In2O3-GeO2-SnO2 glass (molar ratio 47.1:44.1:8.8) | r²SCAN+rVV10 (remark: a learned potential made the glass) | Cahill-Pohl minimum thermal conductivity at 300 K: 0.90 W/(m K) | high-temperature minimum thermal conductivity (Cahill model): 1.0 W/(m K) | longitudinal acoustic velocity: 4.90 km/s | shear wave velocity: 2.50 km/s
amorphous Ge29As22Sb19Te30 | r²SCAN+rVV10 (remark: a learned potential made the glass; its conductivities tend to be high) | Cahill-Pohl minimum thermal conductivity at 300 K: 0.32 W/(m K) | high-temperature minimum thermal conductivity (Cahill model): 0.33 W/(m K) | longitudinal acoustic velocity: 2.65 km/s | shear wave velocity: 1.49 km/s
Sb45S31Ge18Se6 glass | r²SCAN+rVV10 (remark: a learned potential made the glass; its conductivities tend to be high) | Cahill-Pohl minimum thermal conductivity at 300 K: 0.33 W/(m K) | high-temperature minimum thermal conductivity (Cahill model): 0.33 W/(m K) | longitudinal acoustic velocity: 2.69 km/s | shear wave velocity: 1.47 km/s
amorphous Ga27Ge5Se68 | r²SCAN+rVV10 (remark: a learned potential made the glass; its conductivities tend to be high) | Cahill-Pohl minimum thermal conductivity at 300 K: 0.33 W/(m K) | high-temperature minimum thermal conductivity (Cahill model): 0.34 W/(m K) | longitudinal acoustic velocity: 2.61 km/s | shear wave velocity: 1.48 km/s
C6H20N7Si67 glass (density 2.205 g/cm³) | r²SCAN+rVV10 (remark: a learned potential made the glass; the alloy has partly unmixed) | Cahill-Pohl minimum thermal conductivity at 300 K: 1.1 W/(m K) | high-temperature minimum thermal conductivity (Cahill model): 1.4 W/(m K) | longitudinal acoustic velocity: 7.38 km/s | shear wave velocity: 4.23 km/s
Si0.65La0.35O0.86N0.65 glass | r²SCAN+rVV10 (remark: a learned potential made the glass) | Cahill-Pohl minimum thermal conductivity at 300 K: 1.0 W/(m K) | high-temperature minimum thermal conductivity (Cahill model): 1.1 W/(m K) | longitudinal acoustic velocity: 5.71 km/s | shear wave velocity: 3.04 km/s
SiO2-Al2O3-GeO2 glass (molar ratio 71.8:17.6:10.6) | r²SCAN+rVV10 (remark: a learned potential made the glass) | Cahill-Pohl minimum thermal conductivity at 300 K: 1.1 W/(m K) | high-temperature minimum thermal conductivity (Cahill model): 1.2 W/(m K) | longitudinal acoustic velocity: 5.94 km/s | shear wave velocity: 3.48 km/s
amorphous Si59H34C7 at 2.000 g/cm³ | r²SCAN+rVV10 (remark: a learned potential made the glass; the alloy has partly unmixed) | Cahill-Pohl minimum thermal conductivity at 300 K: 1.1 W/(m K) | high-temperature minimum thermal conductivity (Cahill model): 1.4 W/(m K) | longitudinal acoustic velocity: 6.81 km/s | shear wave velocity: 3.89 km/s
amorphous Ge21Se79 | r²SCAN+rVV10 (remark: a learned potential made the glass; its conductivities tend to be high) | Cahill-Pohl minimum thermal conductivity at 300 K: 0.24 W/(m K) | high-temperature minimum thermal conductivity (Cahill model): 0.24 W/(m K) | longitudinal acoustic velocity: 2.06 km/s | shear wave velocity: 1.13 km/s
Se32Sb31As26Te11 glass | r²SCAN+rVV10 (remark: a learned potential made the glass; its conductivities tend to be high) | Cahill-Pohl minimum thermal conductivity at 300 K: 0.27 W/(m K) | high-temperature minimum thermal conductivity (Cahill model): 0.27 W/(m K) | longitudinal acoustic velocity: 2.28 km/s | shear wave velocity: 1.23 km/s
Ga2O3-In2O3-ZnO glass (25 mol% In2O3 and 14.8 mol% ZnO, balance Ga2O3) | r²SCAN+rVV10 (remark: a learned potential made the glass) | Cahill-Pohl minimum thermal conductivity at 300 K: 0.99 W/(m K) | high-temperature minimum thermal conductivity (Cahill model): 1.1 W/(m K) | longitudinal acoustic velocity: 5.25 km/s | shear wave velocity: 2.69 km/s
Te83Ge10S7 glass | r²SCAN+rVV10 (remark: a learned potential made the glass; its conductivities tend to be high) | Cahill-Pohl minimum thermal conductivity at 300 K: 0.23 W/(m K) | high-temperature minimum thermal conductivity (Cahill model): 0.23 W/(m K) | longitudinal acoustic velocity: 2.19 km/s | shear wave velocity: 1.16 km/s